Within r2SCAN + SOC, electrons as charge carriers in WMo2Se2S4 (P3m1, trigonal) (remark: The undoped crystal's own electrons and holes change the coefficient by 10 μV/K or more up to 10¹⁹ per cm³ at 900 K, and the second set's often at heavier doping and lower temperature too. Those values hang on the gap, and on giving electrons and holes the same relaxation time. r2SCAN usually makes a gap too narrow. HSE06 gives these bands a gap of 1.08 eV) is found to have an absolute Seebeck coefficient S(T = 300 K) at doping level N = 1e+18 cm⁻³ of -500 μV/K, an absolute Seebeck coefficient S(T = 300 K) at doping level N = 1e+19 cm⁻³ of -301 μV/K, an absolute Seebeck coefficient S(T = 300 K) at doping level N = 1e+20 cm⁻³ of -110 μV/K and an absolute Seebeck coefficient S(T = 300 K) at doping level N = 1e+21 cm⁻³ of -49 μV/K.
Pb4SnS3Se2 (I4/mmm, tetragonal) (uniaxial [110] strain of -2%) was studied in DFT (PBEsol), where its E_strain equals 5.190 meV atom⁻¹ and its uniaxial tensile stress (negative in compression) equals -3.213 GPa.
Ca3MgFe2(CO3)6 (P-1, triclinic) was studied in r2SCAN+U, where its mean atomic volume equals 10.9 Å^3/atom.
Within r2SCAN+rVV10, MgCd2Se3 (Cmc21) (temperature: 300) is found to have a κph ∥ c (300 K, BTE, r2SCAN) of 4.16 W/(m·K).
Within r2SCAN meta-GGA, Li2GeAs2 (P21/c, monoclinic) is found to have a DOS-weighted average of E − E_VBM over occupied As 4p states of -2.24 eV.
K2LiPuBr6 (P21/c, monoclinic) was studied in r2SCAN+rVV10, where its energy above the ground-state hull equals 32 meV atom⁻¹, its cohesive energy Ec equals 3.53 eV/atom, its D_calc equals 4.32 g/cm3 and its formation energy with SOC equals -1.911 eV/atom.
Within r2SCAN + SOC, chalcopyrite AgAlTe2 is found to have a σaa/τ at zero doping and T = 900 K of 0.00019 ×10¹⁸ per Ω m s and a relaxation-time-normalized electrical conductivity of the undoped crystal parallel to the c axis at 900 K of 0.00020 ×10¹⁸ per Ω m s.
Ra2LaBiO6 (R-3) was studied in r2SCAN meta-GGA, where its 6p orbital population per Bi atom (occupied states) equals 1.1, its DOS-weighted average of E − E_VBM over occupied Bi 6p states equals -3.18 eV, its 2p orbital population per O atom (occupied states) equals 5.0 and its DOS-weighted average of E − E_VBM over occupied O 2p states equals -1.15 eV.
Cs2FeH8 (I-42m, tetragonal) was studied in r2SCAN meta-GGA, where its D_calc equals 2.88 g/cm3, its E_compound − E_competing phases equals -18 meV atom⁻¹ and its cohesive energy Ec equals 2.40 eV/atom.
Within r2SCAN+rVV10, Sr3Au4Sb4 (Immm, orthorhombic) is found to have an intensity reflection coefficient at 450 nm of 43 %, an intensity reflection coefficient at 550 nm of 44 %, an intensity reflection coefficient at 633 nm of 44 % and an intensity reflection coefficient at 650 nm of 44 %.
ZrAuZn11 (C2/m) was studied in r2SCAN meta-GGA, where its 4d orbital population per Zr atom (occupied states) equals 3.8, its centroid of the occupied Zr 4d PDOS (EF = 0) equals -1.83 eV, its 5d orbital population per Au atom (occupied states) equals 9.7, its centroid of the occupied Au 5d PDOS (EF = 0) equals -5.72 eV, its 3d orbital population per Zn atom (occupied states) equals 10 and its centroid of the occupied Zn 3d PDOS (EF = 0) equals -7.86 eV.
Within r2SCAN meta-GGA, La6Pd2O (P21/c, monoclinic) is found to have a formation enthalpy of -1.04 eV/atom.
Within r2SCAN meta-GGA, Fe2Pd8Zn (C2/m, monoclinic) is found to have a spontaneous magnetization of 0.63 T and a Fermi-level spin polarization of -56 %.
Within r2SCAN+rVV10 with HSE06 band edges, interstitial antimony (Sb(i)) in K6Na3GaSb4 (P63/mmc, hexagonal) is found to have a N_unpaired (q = +1) of 0.00, a N_unpaired (q = 0) of 1, a N_unpaired (q = -1) of 0.00 and a N_unpaired (q = -2) of 1.
NiRuZnGe (F-43m, cubic) was studied in r2SCAN meta-GGA, where its mean Bader basin volume V_Bader of Ni equals 11.4 Å^3, its mean Bader basin volume V_Bader of Ru equals 15.9 Å^3, its mean Bader basin volume V_Bader of Zn equals 10.3 Å^3 and its mean Bader basin volume V_Bader of Ge equals 13.0 Å^3.
Sr2YAlCr2O7 (Ima2) was studied in r2SCAN+U, where its bulk modulus equals 113 GPa.